r²SCAN gives potassium metaarsenate (KAsO3) in No. 2 a bulk modulus of 23 GPa.